Formula & Symmetry & Theory & Site-averaged ACBN0 Hubbard correction U for the p manifold of the anion with the highest electronegativity [eV] \\
\hline
MgZn2Se3 (magnesium zinc selenide) & Cc & PBEsol with ACBN0's U's & 4.9 \\